Formula & Space group & System & Theory & Electronic heat capacity coefficient γ [mJ/(mol K²)] \\
\hline
Rh4Co & I4/m & (110) surface, 4.2 Å film & PBEsol+DMFT & 75.50 \\
(112̄0)-oriented hexagonal CoCu₃ surface & P6̄m2, hexagonal & 3.7 Å slab & PBEsol+DMFT & 83.08 \\
cubic In₄Ni₄Bi₃Sb & P4̄3m, cubic & - & PBEsol+DMFT & 11.02 \\
Cu3Au-type TiPt₃ & - & +2% uniaxial deformation along [111], cell otherwise fixed & PBEsol+DMFT & 3.164 \\
tetragonal NbCo₂B₂ & I4/mmm, tetragonal & - & PBEsol+DMFT & 8.780 \\
trigonal Ni₄BiP₃Te₄ & P3m1, trigonal & - & PBEsol+DMFT & 14.35 \\
tetragonal Ni₅PtAl₂ & I4/mmm, tetragonal & - & PBEsol+DMFT & 38.328 \\
cubic LiBa₂RuO₆ & Fm3̄m, cubic & - & PBEsol+DMFT & 20.42 \\
tetragonal Hf₂CoRh & P4/mmm, tetragonal & - & PBEsol+DMFT & 13.044 \\
monoclinic MnOsSi₂ & P2₁, monoclinic & - & PBEsol+DMFT & 12.408 \\
tetragonal SrTiNiAs₂ & I4̄m2, tetragonal & - & PBEsol+DMFT & 1.555 \\
orthorhombic TiGe & Cmcm, orthorhombic & - & PBEsol+DMFT & 2.594 \\
orthorhombic YCoAl₂ & Cmcm, orthorhombic & - & PBEsol+DMFT & 9.156 \\
cubic Ni₄N & Pm3̄m, cubic & - & PBEsol+DMFT & 28.400 \\
tetragonal Ba₂CoZnN & P4/mmm, tetragonal & - & PBEsol+DMFT & 6.820 \\
tetragonal MnFe₂Co & I4/mmm, tetragonal & - & PBEsol+DMFT & 36.628 \\